Simulation summary

| Formula | Symmetry | System | Functional | Reflectance at 589 nm [%] | RI at 589 nm | k at 589 nm | RI at 193 nm | k at 193 nm |
|---|---|---|---|---|---|---|---|---|
| Hf$_2$Ir$_2$Co$_2$InSn | P$\bar{4}$m2 | same cell size and shape as Hf$_2$Ir$_2$Co$_2$ZnIn | DFT-r2SCAN | 41.52 | 4.306 | 1.140 | 1.847 | 2.499 |
| NiBeZn$_2$S$_4$ | I$\bar{4}$2m | - | DFT-r2SCAN | 17.02 | 2.357 | 0.302 | 3.010 | 1.382 |